DFT results

Pb₂SeBr₂ in #166; r²SCAN+rVV10; electron effective mass: 0.31 m_e
strontium chromium oxide Sr₃Cr₄O₁₂ in #229; PBEsol (remark: the magnetic order is undecided); magnetic moment: 0.00 μB/atom